First-principles data

Y2Zn15Ga2 intermetallic in R-3m, #166, (10-11) surface plane by r2SCAN => surface energy per unit area 1.1 J m-2
BaF6Si in R-3m, #166, (01-12) surface plane, outermost layer half a plane of F, subsurface 2 F and BaSi by r2SCAN => surface energy per unit area 0.6 J m-2
Ti5Sn2 in R-3m, (10-17) surface by r2SCAN => surface energy per unit area 1.5 J m-2
delafossite CuLaO2, (01-12) surface plane, outermost layer O, subsurface LaCu by r2SCAN => surface energy per unit area 0.6 J m-2
Ti4MnIn2Al intermetallic in P4/mmm, #123, (112) surface plane by r2SCAN => surface energy per unit area 1.4 J m-2
Nb6S5Te3Tl in P-6, #174, (10-11) surface plane by r²SCAN+rVV10 => surface energy per unit area 1.0 J m-2
CdCu2Se2SiTe2 in Fmm2, #42, (111) surface plane by r²SCAN+rVV10 => surface energy per unit area 0.5 J m-2
zirconium titanium vanadium nitride Zr3TiVN5 in Imm2, #44, (010) surface plane, 6.7 Å film by MACE-MPA-0 (machine-learned potential) (remark: not the ground state) => surface energy per unit area 1.4 J m-2
BMo4Si in P4/mcc, #124, (101) surface plane, 9.2 Å film by optB88-vdW (remark: doubtful: it includes the strain energy of another functional's geometry) => surface energy per unit area 2.6 J m-2
Al6GeMgP8 in Pmn21, #31, (110) surface plane by r2SCAN => surface energy per unit area 0.8 J m-2
Sc3Zn2In in P4/mmm, (101) surface, 9.5 Å film by HSEsol (remark: doubtful: it includes the strain energy of another functional's geometry) => surface energy per unit area 1.6 J m-2
ScRu2Bi intermetallic in Fm-3m, #225, (110) surface plane, 9.1 Å film by LDA (remark: doubtful: it includes the strain energy of another functional's geometry) => surface energy per unit area 1.9 J m-2
GeTe in R3m, #160, (10-17) surface plane by r²SCAN+rVV10 => surface energy per unit area 0.3 J m-2
Ti5CuBi3 intermetallic in P63/mcm, #193, (0001) surface plane by r2SCAN => surface energy per unit area 1.2 J m-2
hexagonal Br3La in P63/m, #176, (0001) surface plane, 20.0 Å film by LDA (remark: doubtful: it includes the strain energy of another functional's geometry) => surface energy per unit area 0.4 J m-2
barium bismuth oxide BaBi2O6 in P-31m, #162, (11-20) surface plane, 8.4 Å film by r²SCAN+D4 => surface energy per unit area 1.1 J m-2